alpha-GeTe (space group R3m), +3% uniaxial strain along [11-20] | r2SCAN | lowest optical phonon at the zone centre (negative if imaginary) 82.65 cm⁻¹
Pb2S2SnTe (space group P-3m1) | PET-OMAD-S (machine-learned potential) | lowest optical phonon at the zone centre (negative if imaginary) 21.23 cm⁻¹
Cu4MoPt5 (space group P4/mmm) | PET-OMat-S (machine-learned potential) | lowest optical phonon at the zone centre (negative if imaginary) 39.76 cm⁻¹
HfZrAu2 (space group Pmmm) | HISS | lowest optical phonon at the zone centre (negative if imaginary) 67.04 cm⁻¹
HfS2SnTe2 (space group P3m1) | rVV10 | lowest optical phonon at the zone centre (negative if imaginary) 15.87 cm⁻¹
Bi2Ca2O2Sr3 (space group P-4m2) | r2SCAN (remark: doubtful) | lowest optical phonon at the zone centre (negative if imaginary) -49.80 cm⁻¹
Ta2AgPdAl2 (space group C2/m) | PBEsol | lowest optical phonon at the zone centre (negative if imaginary) 53.10 cm⁻¹
ordered Si0.75Ge0.25O2 (space group Pmmm) | r2SCAN | lowest optical phonon at the zone centre (negative if imaginary) 203.2 cm⁻¹ | mean lattice thermal conductivity at 300 K 49.96 W/(m K) | mean lattice thermal conductivity at 300 K with a single isotope of each element 51.78 W/(m K)
AgAuSn4 (space group P2/m) | PBEsol | lowest optical phonon at the zone centre (negative if imaginary) 31.28 cm⁻¹
GaNaSTe (space group Cc) | MACE-MPA-0+D3(BJ) (machine-learned potential) (remark: doubtful: it relaxed to a cell whose proportions differ from the given one's by over 8%) | lowest optical phonon at the zone centre (negative if imaginary) 51.15 cm⁻¹
CH4 (methane) (space group C2/c), pressure: 8 GPa | LDA | lowest optical phonon at the zone centre (negative if imaginary) 145.5 cm⁻¹
O3PtSr (space group Imma) | PBEsol | lowest optical phonon at the zone centre (negative if imaginary) 57.19 cm⁻¹
Li2CdGeSe4 (space group I-42m) | PBEsol | lowest optical phonon at the zone centre (negative if imaginary) -97.66 cm⁻¹
Cd2MgHg2ZnS6 (space group Cm), -2% biaxial strain in the (001) plane | r2SCAN | lowest optical phonon at the zone centre (negative if imaginary) 18.56 cm⁻¹
YP5 (space group P21/m), +1.6% uniaxial strain along [010] | PBEsol | lowest optical phonon at the zone centre (negative if imaginary) 103.8 cm⁻¹
ordered BeSn0.5Ge0.5P2 (space group I-4), biaxially strained by -0.5% in the (001) plane | PBEsol | lowest optical phonon at the zone centre (negative if imaginary) 111.1 cm⁻¹
ordered GaTe0.5Se0.5 (space group P-6m2), +2.4% uniaxial deformation along [11-20], cell otherwise fixed | rVV10 | lowest optical phonon at the zone centre (negative if imaginary) 17.88 cm⁻¹
ordered InGa0.5Al0.5O3 (space group P-6m2), biaxially strained by +1.6% in the (0001) plane | r2SCAN | lowest optical phonon at the zone centre (negative if imaginary) 92.25 cm⁻¹ | mean lattice thermal conductivity at 300 K 18.07 W/(m K) | lattice thermal conductivity across the c axis at 300 K 18.63 W/(m K) | lattice thermal conductivity along the c axis at 300 K 16.97 W/(m K) | mean lattice thermal conductivity at 300 K with a single isotope of each element 18.13 W/(m K)
HfPt4Se9Te (space group P3m1) | GFN1-xTB (tight binding) (remark: doubtful: it relaxed to a cell whose proportions differ from the given one's by over 8%) | lowest optical phonon at the zone centre (negative if imaginary) -119.9 cm⁻¹
CaRhFeAsP (space group Imm2) | PET-OMat-S (machine-learned potential) | lowest optical phonon at the zone centre (negative if imaginary) 130.3 cm⁻¹
LuN6Sc5 (space group P-3m1) | PET-MAD-S 1.6 (machine-learned potential) | lowest optical phonon at the zone centre (negative if imaginary) 91.77 cm⁻¹
Ba2La4O7S (space group R3m), biaxially strained by +4.5% in the (0001) plane | PET-OMAD-S+D3(BJ) (machine-learned potential) | lowest optical phonon at the zone centre (negative if imaginary) -39.06 cm⁻¹
Ag5CaMg (space group I-4m2) | PET-OMAD-S (machine-learned potential) | lowest optical phonon at the zone centre (negative if imaginary) 62.53 cm⁻¹
Ru3Ti (space group Pm-3m) | WC | lowest optical phonon at the zone centre (negative if imaginary) 145.3 cm⁻¹
Ag8Cr (space group I4/mmm) | MACE-MPA-0 (machine-learned potential) | lowest optical phonon at the zone centre (negative if imaginary) 84.58 cm⁻¹
Al6As5P (space group P-4m2) | PBEsol | lowest optical phonon at the zone centre (negative if imaginary) 63.75 cm⁻¹ | mean electronic relative permittivity 9.296 | mean lattice thermal conductivity at 300 K 42.71 W/(m K) | lattice thermal conductivity across the c axis at 300 K 48.15 W/(m K) | mean lattice thermal conductivity at 300 K with a single isotope of each element 42.71 W/(m K) | long-wavelength refractive index (mean over directions) 3.049
GeSbScTe4 (space group R3m) | rVV10 | lowest optical phonon at the zone centre (negative if imaginary) 33.22 cm⁻¹
BMgPdRh2 (space group P4/mmm) | AM05 | lowest optical phonon at the zone centre (negative if imaginary) 110.4 cm⁻¹
ordered Cd0.75Hg0.25Se (space group R3m) | r2SCAN | lowest optical phonon at the zone centre (negative if imaginary) 20.64 cm⁻¹
KLa2NbO6 (space group C2/m), biaxially strained by -1% in the (001) plane | PET-MAD-S 1.6 (machine-learned potential) | lowest optical phonon at the zone centre (negative if imaginary) 95.04 cm⁻¹
La3SbTe2 (space group Immm) | HSE06 | lowest optical phonon at the zone centre (negative if imaginary) 52.63 cm⁻¹
AuV (space group P4/nmm) | r2SCAN | lowest optical phonon at the zone centre (negative if imaginary) 102.8 cm⁻¹